DFT results

r2SCAN+U gives CrSbO4 (space group Cmmm) (at 600 K) a cubic forces at classical thermal displacements percent of harmonic of 18, a four phonon percent of heat carrying phonons scattering of 7 and a tunnelling percent of conductivity of 1.
r2SCAN+rVV10 gives BaYCuTe$_{3}$ (space group Cmcm) (temperature: 600 K) a cubic forces at classical thermal displacements percent of harmonic of 30, a four phonon percent of heat carrying phonons scattering of 21 and a tunnelling percent of conductivity of 22.